First-principles data

formula  space group  method  result
orthorhombic AmZn3P3 (americium zinc phosphide)  Cmcm  r2SCAN  volume of the unit cell 546.3 Å³; number of formula units Z 4; volume per atom 19.51 Å³
LaYO2F2  P4mm  LDA  volume of the unit cell 84.35 Å³; number of atoms in the cell 6
B2 AgSc  Pm-3m  vdW-DF3-opt2  volume of the unit cell 39.26 Å³; number of atoms in the cell 2
orthorhombic MgNiO2 (magnesium nickel oxide)  Pmmm  r2SCAN  volume of the unit cell 36.42 Å³; number of atoms in the cell 4; volume per atom 9.105 Å³